First-principles data

* InPd (Pm-3m, cubic), ε_[110] = +1.6%, uniaxial: HSE06 (remark: without LO-TO splitting) highest-frequency Γ mode without LO–TO splitting 144 1/cm
* ordered CdGeAs0.5P1.5 (C2, monoclinic): r2SCAN effective electron mass at 8° to the a* axis 0.081 mₑ, electron effective mass me* along the b direction 0.095 mₑ, electron effective mass at 8° from the c axis 0.099 mₑ
* Cu3Ba4O6Se (Im-3m, cubic): r2SCAN N(EF) 0.16 per eV per atom
* Y2Ni2Pd (Immm): r2SCAN unscreened Drude plasma energy 3.92 eV, minimum Drude plasma frequency over polarization directions 3.40 eV, lowest plasmon excitation energy 7.00 eV, solar absorptance αs (opaque) 42 %, luminous transmittance T_lum for a 10 nm thin film 23 %, hyperbolic bandwidth 0.00 eV